DFT results

Within MACE-MPA-0 (machine-learned potential), Na$_{3}$H$_{6}$PO$_{7}$ (R3) is found to have a cell volume V (hexagonal axes) of 488.7 Å³, a number of atoms in the cell of 51 and a volume per atom of 9.582 Å³.
Cu$_{3}$BiSe$_{4}$ (I$\bar{4}$2m) was studied in r2SCAN, where its cell volume V equals 374.2 Å³ and its number of atoms in the cell equals 16.